Crystal & Symmetry & Case & Functional & Remark & Strain energy [meV per atom] & Mean biaxial stress (tension positive) [GPa] \\
\hline
silica & P2₁2₁2₁ & under biaxial strain of +1% in the (001) plane, other dimensions fixed & Tersoff (force field) & - & 0.942 & 1.018 \\
D03 triiron aluminide & - & biaxially strained by +2% in the (111) plane & SCAN+rVV10 & doubtful & 7.878 & 5.613 \\